| compound | space group | case | functional | result | measured |
|---|---|---|---|---|---|
| SbSeI | R-3m, no. 166 | - | DFT-HSE06 | calculated minimum direct energy gap 1.31 eV | - |
| ordered Hf$_{0.5}$Zr$_{0.5}$N | P4/mmm, no. 123 | - | DFT-r2SCAN | incompressibility 277 GPa | - |
| MnS | P-3m1, no. 164 | - | r2SCAN+rVV10 | density ρ 3.61 g/cm³; E$_{coh}$ 4.32 eV/atom | MnS (Fm-3m): cohesive energy 773.7 kJ/mol (enthalpy of atomisation at 298 K); MnS (α, Fm-3m): density 3.99 g/cm³ (pycnometry) |
| zincblende AlSb | - | - | DFT-HSE06 | calculated band gap 1.8 eV | band gap 1.6 eV (sphalerite, 298 K) |
| BaNbN2 | P4/nmm | - | a learned potential, on a structure that the potential relaxed and DFT didn't | V$_{MLIP}$ (MLIP-relaxed geometry, not DFT-relaxed) 16.82 A^3/atom; formation energy from a machine-learning potential on its own relaxed structure without DFT relaxation -1.029 eV/atom; MLIP energy above competing phases (MLIP-relaxed structure, no DFT relaxation) 140 meV atom⁻¹ | - |
| rocksalt BaTe | - | +1.5% [110] uniaxial strain | DFT-PBEsol | direction-averaged hole mass m$_h$ (harmonic mean) 0.365 m_e; VRH shear modulus G 17.68 GPa; Hill-averaged Young's modulus 44.66 GPa; strain energy per atom 0.978 meV atom⁻¹; σ$_{uniaxial}$ (tensile > 0) 0.524 GPa | - |
| fluorite-type PtAl$_2$ | - | under biaxial strain of +1.6% in the (110) plane | DFT-r2SCAN | calculated band gap 0.0 eV | unstrained PtAl2 (Fm-3m): band gap 0 eV (a metal, no gap) |
| LaEuPd6 | P4/mmm | - | DFT-r2SCAN | density ρ 10.58 g/cm³; formation energy ΔE$_{cp}$ relative to the most competing phases 17 meV atom⁻¹; E$_{coh}$ 4.54 eV/atom; electronic density of states at the Fermi level N(E$_F$) 0.77 per eV per atom | - |